PET-OMat-S (machine-learned potential) predicts that rock-salt ScSb (space group Fm-3m) has a cell volume (Z = 4) of 204.7 Å³.
GGA-PBEsol predicts that Pt3Pd5 (space group Cmm2) has a cell volume (16 atoms) of 234.8 Å³.
LDA predicts that Zn2InGaAl2O8 (space group C2/m) has a cell volume of 287.0 Å³ and a number of formula units Z of 2.
MACE-MPA-0 (machine-learned potential) predicts that delafossite CuAlO2 (space group R-3m) has a cell volume (hexagonal axes) of 123.8 Å³ and a number of formula units Z of 3.
GGA-PBEsol gives SrCa2Ag2Zn (space group C2/m) a cell volume (Z = 4) of 609.5 Å³.
r²SCAN+rVV10 gives NaLi₃Si₄O₁₀ (space group C2/m) a cell volume of 421.2 Å³ and a number of formula units Z of 2.
r²SCAN predicts that Sr₂Pd₄ZnGe₃ (space group P4̄m2) has a cell volume of 197.0 Å³ and a number of formula units Z of 1.
PBE+D3(BJ) gives nevskite (BiSe) a cell volume of 349.8 Å³ and a number of atoms in the cell of 12.